r2SCAN with HSE06 band edges predicts that a Te-site vacancy (V_{Te}) in BiGaTeO6 [P312, no. 149] has a number of unpaired electrons (q = -1) of 1, a number of unpaired electrons (q = -2) of 0.00, a number of unpaired electrons (q = -5) of 1 and a number of unpaired electrons (q = -6) of 0.00.
r2SCAN with HSE06 band edges gives In vacancy in wurtzite InN [P63mc] a number of unpaired electrons (q = +3) of 0.00, a number of unpaired electrons (q = +2) of 1 and a number of unpaired electrons (q = +1) of 0.00.
r2SCAN+rVV10 with HSE06 band edges predicts that Zr at the Y position (Zr_{Y}) in yttrium selenide Y2Se3 [Fddd, no. 70] (site 16g at 0.12 0.12 0.04) (remark: further charges may be stable) has a number of unpaired electrons (q = +1) of 0.00 and a number of unpaired electrons (q = 0) of 1.
r2SCAN with HSE06 band edges predicts that S vacancy in Cu2AlBS4 [I-4] has a number of unpaired electrons (q = +2) of 0.00, a number of unpaired electrons (q = 0) of 0.00, a number of unpaired electrons (q = -1) of 1 and a number of unpaired electrons (q = -2) of 0.00.